crystal, symmetry, theory, result
Bi4Sc5Se, C2/m, r²SCAN, conventional cell volume 514.8 Å³; number of formula units Z 2; volume per atom 25.74 Å³
InGaS2, R3m, PBE+D3(BJ), "cell volume (hexagonal axes, 12 atoms) 283.8 Å³; volume per atom 23.65 Å³"
ordered LaMg2.5Zn1.5, C2, PBEsol, cell volume V (20 atoms) 470.1 Å³
WSc6O12, R-3, PBEsol, unit-cell volume (hexagonal axes) 637.1 Å³; number of formula units Z 3
SnSi3C2Ge2, Amm2, PBEsol, volume of the unit cell 261.7 Å³; number of atoms in the cell 16
NiAg2Zn, P4/mmm, revPBE, unit cell volume 61.10 Å³; number of formula units Z 1; volume per atom 15.28 Å³
RhIn3O6, Ia-3, r²SCAN, volume of the unit cell 999.2 Å³; number of atoms in the cell 80
MnHC2O3, P21/c, r²SCAN, unit cell volume 291.8 Å³; number of atoms in the cell 28; volume per atom 10.42 Å³
ordered W0.5Mo0.5Te2, Cm, LDA, cell volume 294.0 Å³; number of atoms in the cell 12
ZnMg2Te3, Cc, AM05, unit-cell volume 765.1 Å³; number of atoms in the cell 24
PbCd5Se6, R3, SevenNet-0 (machine-learned potential), "unit cell volume (hexagonal axes, 36 atoms) 1132 Å³; volume per atom 31.44 Å³"
CdTe2, Pa-3, r²SCANh, volume of the conventional unit cell (Z = 4) 375.1 Å³; volume per atom 31.26 Å³